Computed values

| formula | space group | functional | result |
|---|---|---|---|
| Sc4AuC2As | P-6m2 | r²SCAN | As 4s-band center vs. EF (occupied states) -10.69 eV; As 4p orbital occupancy per atom 3.9; As 4p-band center vs. EF (occupied states) -2.64 eV |
| La4BiSb2Se | P2/m | r2SCAN+rVV10 | Bi 6p-band center vs. EF (occupied states) -2.22 eV; Sb 5s orbital occupancy per atom 1.5; Sb 5s-band center vs. EF (occupied states) -9.12 eV; Sb 5p orbital occupancy per atom 3.7; Sb 5p-band center vs. EF (occupied states) -2.31 eV; Se 4p orbital occupancy per atom 4.6 |
| BiZrS2 | C2/c | r²SCAN | S 3p-band center vs. EF (occupied states) -4.10 eV |
| Y6Bi2AsTe3 | C2/m | r2SCAN+rVV10 | As 4s-band center vs. EF (occupied states) -11.49 eV; As 4p orbital occupancy per atom 3.9; As 4p-band center vs. EF (occupied states) -3.46 eV; Te 5s orbital occupancy per atom 1.6; Te 5s-band center vs. EF (occupied states) -12.63 eV; Te 5p orbital occupancy per atom 4.6 |
| GaNb2Te4 | P21/c | r2SCAN+rVV10 | Te 5s-band center vs. EF (occupied states) -11.04 eV; Te 5p orbital occupancy per atom 4.1; Te 5p-band center vs. EF (occupied states) -2.73 eV |
| RbAm2Cl8 | C2/m | r2SCAN+rVV10 | Cl 3p-band center vs. EF (occupied states) -2.06 eV |
| AgAsSeS | Pm | r²SCAN | Se 4p-band center vs. EF (occupied states) -3.66 eV; S 3p orbital occupancy per atom 4.7; S 3p-band center vs. EF (occupied states) -3.42 eV |